Calculated properties

With mBEEF, we obtain for α-PbBiVO5 a computed VBM–CBM gap of 3.07 eV.

Calculations on Ba3SrBiO6 (R-3) (at 300 K) with r²SCAN yield an intragrain lattice thermal conductivity along a for a grain size of 100 nm of 1.0 W m-1 K-1, an intragrain lattice thermal conductivity along b for a grain size of 100 nm of 1.0 W m-1 K-1 and a c-axis lattice thermal conductivity of a single 100 nm grain of 1.3 W m-1 K-1.